DFT results

We ran DFT-r2SCAN on LaS2 (C2/m) and found that its cell volume (Z = 4) is 313.1 Å³.
We ran DFT-r2SCAN on Ga2HfTaN5 (Pca21) and found that its cell volume is 879.1 Å³ and its number of atoms in the cell is 72.
When Ruddlesden-Popper Sr2HfO4 (I4/mmm) is calculated with CHGNet 0.3.0 (machine-learned potential), the cell volume (14 atoms) is 217.4 Å³.
When LaRhTe (F-43m) is calculated with DFT-r2SCAN, the cell volume is 306.2 Å³ and the number of formula units Z is 4.
When Fe₂CsP₄ (Fddd) is calculated with DFT-r2SCAN, the cell volume (56 atoms) is 1070 Å³.
We ran DFT-r2SCAN on Ga₅Al₃Co₄ (P-43m) and found that its cell volume is 175.3 Å³ and its number of formula units Z is 1.
When Ca2CdN2 (I4/mmm) is calculated with r2SCAN+rVV10, the cell volume is 169.3 Å³, the number of formula units Z is 2 and the volume per atom is 16.93 Å³.
When ordered AlP₀.₈Sb₀.₂ (I-4) is calculated with DFT-r2SCAN, the cell volume (20 atoms) is 441.2 Å³.